{"compound": "Dy3Rb3S8Te", "space_group": "R-3m, no. 166", "method": "r²SCAN+rVV10 shifted to the HSE06 gap", "remark": "4f levels left out", "theoretical onset above band gap [eV]": 0.17, "onset of direct absorption at 10 per μm [eV]": 2.70, "direct absorption at 589 nm [per μm]": 0.00, "efficiency of an ideal solar cell 0.5 μm thick by direct absorption [%]": 9.1}
{"compound": "InAlSnF6", "space_group": "Cm", "method": "r²SCAN+rVV10 shifted to the HSE06 gap", "onset of direct absorption at 1 per μm [eV]": 4.43, "theoretical onset above band gap [eV]": 0.01, "onset of direct absorption at 10 per μm [eV]": 4.68, "direct absorption at 589 nm [per μm]": 0.00, "efficiency of an ideal solar cell 0.5 μm thick by direct absorption [%]": 0.0}
{"compound": "N3Sr3Ta", "space_group": "Cmcm, no. 63", "method": "GGA-PBEsol", "theoretical smallest direct gap [eV]": 1.251}
{"compound": "B4C4Nb7", "space_group": "Immm, no. 71", "method": "r²SCAN", "mean on site force constant (Nb) [N/m]": 292, "mean on site force constant (B) [N/m]": 229, "mean on site force constant (C) [N/m]": 251}
{"compound": "IrP3(100)/tetragonal BaTiO3(100) junction", "method": "r²SCAN+rVV10", "work of separation [J/m²]": 1.18, "shortest distance across [Å]": 1.59, "interface dipole [eV]": 3.53}
{"compound": "CsAuCmTe3", "space_group": "Cmcm", "method": "r²SCAN+rVV10", "sizes of spin moments (with spin-orbit coupling, Cm) [μB]": 6.62}
{"compound": "double perovskite CaO6Sr2W", "space_group": "P21/c, no. 14", "method": "r²SCAN+U, scaled to measurement", "energy of Mn²⁺'s emission from r2SCAN+U [eV]": 1.79}
{"compound": "AuGe2LaPd", "space_group": "I-4m2, no. 119", "method": "r²SCAN", "states at Fermi level with spin-orbit coupling [per eV per atom]": 0.36}
{"compound": "CdNa2S4Sn", "space_group": "I-4, no. 82", "system": "free holes", "method": "r²SCAN with spin–orbit coupling", "Seebeck coefficient at 600 K (doping 1e+18 per cm³) [μV/K]": 640, "Seebeck coefficient at 600 K (doping 1e+19 per cm³) [μV/K]": 443, "Seebeck coefficient at 600 K (doping 1e+20 per cm³) [μV/K]": 259, "Seebeck coefficient at 600 K (doping 1e+21 per cm³) [μV/K]": 122}
{"compound": "K2O15Si6Ti", "space_group": "Cc, no. 9", "method": "HSE", "theoretical least direct gap [eV]": 5.48, "theoretical band gap with spin-orbit coupling [eV]": 5.48}
{"compound": "Ag2Br6PTl", "space_group": "R-3, no. 148", "method": "optPBE-vdW", "remark": "without LO-TO splitting", "highest zone-center phonon frequency [cm-1]": 215}
{"compound": "Cl7CoFeHo", "space_group": "P-1, no. 2", "method": "r²SCAN+U+rVV10", "remark": "4f moments left out; the magnetic order is undecided", "magnetisation [T]": 0.37, "lead of parallel spins over the best other order [meV per magnetic atom]": -1}
{"compound": "Bi3GaO6", "space_group": "Cmc21", "system": "electrons", "method": "r²SCAN with spin–orbit coupling", "Seebeck coefficient at 300 K (doping 1e+18 per cm³) [μV/K]": -534, "Seebeck coefficient at 300 K (doping 1e+19 per cm³) [μV/K]": -338, "Seebeck coefficient at 300 K (doping 1e+20 per cm³) [μV/K]": -161, "Seebeck coefficient at 300 K (doping 1e+21 per cm³) [μV/K]": -48}
{"compound": "AlVW", "space_group": "I4mm, no. 107", "method": "r²SCAN", "lattice constant a [Å]": 3.211, "lattice constant c [Å]": 8.567, "density [g/cm³]": 9.841, "mean distance to the nearest neighbour [Å]": 2.638}
{"compound": "BaPtTe", "space_group": "P-6m2", "method": "r²SCAN+rVV10", "electrons per atom (filled shells, Ba 5p)": 6.0, "band centre from the Fermi level (filled shells, Ba 5p) [eV]": -14.14, "electrons per atom (filled shells, Pt 5d)": 9.3, "band centre from the Fermi level (filled shells, Pt 5d) [eV]": -3.17, "electrons per atom (filled shells, Te 5s)": 1.8, "band centre from the Fermi level (filled shells, Te 5s) [eV]": -12.50}
{"compound": "Pd2ReTi3", "space_group": "P4/mmm, no. 123", "method": "HISS", "remark": "without LO-TO splitting", "highest zone-center phonon frequency [cm-1]": 338}